{"compound": "RbAg3Ca4F12", "space_group": "Im-3, #204", "method": "r²SCAN shifted to the HSE06 gap", "direct absorption onset at α = 10 μm⁻¹ [eV]": 7.59, "589 nm absorption coefficient due to k-conserving transitions [per μm]": 0.00, "theoretical maximum power conversion efficiency of a 0.5 μm thick solar cell from direct absorption [%]": 0.0}